Calculated properties

* PtHg4 (Im-3m): r2SCAN ε<sub>1</sub> at 633 nm -10, ε″(633 nm) 25
* LaV<sub>3</sub>O<sub>9</sub> (lanthanum vanadium oxide) (P2<sub>1</sub>/m): r2SCAN ΔE<sub>hull</sub> 15 meV/atom, cohesive energy (E<sub>coh</sub>) 6.18 eV/atom, ρ 4.19 g/cm^3
* BaPr<sub>2</sub>ZnO<sub>5</sub> (barium praseodymium zinc oxide) (I4/mcm): r2SCAN (remark: without LO-TO splitting) highest-frequency Γ mode without LO–TO splitting 643 cm-1
* MgHf<sub>2</sub>Zn<sub>2</sub> intermetallic (P4/mbm): r2SCAN mean Bader charge on magnesium atoms 1.48 e, mean Bader charge on hafnium atoms 0.99 e, mean Bader charge on zinc atoms -1.73 e
* GaRhS<sub>3</sub> (gallium rhodium sulfide) (Pnma): r2SCAN largest phonon frequency in the Brillouin zone 417 cm-1, highest long-wavelength LO phonon frequency ω<sub>LO</sub> 417 cm-1, phonon band centre 249 cm-1, equivalent Debye temperature for the first phonon frequency moment 478 K, width of the largest phonon bandgap 16 cm-1, energy of zero-point lattice vibrations 46.3 meV/atom
* C<sub>14</sub>H<sub>14</sub>IN<sub>3</sub> (P-1): r²SCAN+rVV10 ΔE<sub>hull</sub> 179 meV/atom, cohesive energy (E<sub>coh</sub>) 4.94 eV/atom, ρ 1.83 g/cm^3, SOC-corrected formation energy -0.045 eV/atom
* La<sub>3</sub>Pt<sub>4</sub>Ge<sub>6</sub> (lanthanum platinum germanide) (P2<sub>1</sub>/m): r2SCAN N(E<sub>F</sub>) 0.37 per eV per atom
* Bi<sub>4</sub>MgO<sub>9</sub> (bismuth magnesium oxide) (P2/c): r2SCAN ΔE<sub>hull</sub> 68 meV/atom, cohesive energy (E<sub>coh</sub>) 3.90 eV/atom, ρ 8.38 g/cm^3, SOC-corrected formation energy -1.169 eV/atom
* 15R-ZnS (R3m), zinc self-interstitial: r²SCAN with HSE06 band edges no. of unpaired e⁻ (charge +2) 0.00, no. of unpaired e⁻ (charge +1) 1, no. of unpaired e⁻ (charge 0) 0.00
* wurtzite AlN (P6<sub>3</sub>mc), temperature: 300, grain: 20: r²SCAN+rVV10 r2SCAN-BTE phonon thermal conductivity at room temperature, maximised over all directions 359.45 W m-1 K-1, isotopically pure average lattice thermal conductivity at room temperature (r2SCAN, BTE) 346.82 W m-1 K-1, 4-phonon to total scattering rate ratio for heat-carrying modes (phonon BTE, r2SCAN, 300 K) 2.1 %, phonon MFP at 50% of cumulative κ<sub>L</sub> at room temperature from the Boltzmann transport equation with r2SCAN 279.5 nm, lattice thermal conductivity along the a axis at room temperature from the Boltzmann transport equation with r2SCAN 359.45 W m-1 K-1, component of the lattice thermal conductivity tensor along b at room temperature (DFT-r2SCAN, BTE) 359.45 W m-1 K-1; vs measured: thermal conductivity = 250 W/(m K) (ceramic)
* monoclinic Sr₂CrRuO₆ (C2/m): r²SCAN+U shifted to the HSE06 gap long-wavelength limit of the optical refractive index n<sub>∞</sub> 2.58, ε<sub>inf</sub> 6.68, real refractive index (589 nm) 3.08, long-wavelength birefringence 0.011, birefringence at a wavelength of 589 nm 0.022, E<sub>onset</sub> (direct absorption, α = 1/μm) 2.30 eV
* CaAl<sub>2</sub>O<sub>4</sub> (calcium aluminum oxide) (P2<sub>1</sub>/m): r2SCAN shear modulus 100 GPa, Young's modulus of elasticity 251 GPa